With DFT-PBE, we obtain for orthorhombic CsAlSTe in No. 25 a unit cell volume (Z = 1) of 145.9 Å³.
With optB88-vdW, we obtain for Au in I4/mmm a unit cell volume (2 atoms) of 36.37 Å³.
With MACE-MPA-0 (machine-learned potential), we obtain for tetragonal mercury tungstate in No. 88 a unit cell volume of 331.1 Å³ and a number of atoms in the cell of 24.
Calculations on hexagonal Sc3Ir3SnP2 in No. 174 with DFT-r2SCAN yield a unit cell volume (Z = 1) of 146.9 Å³.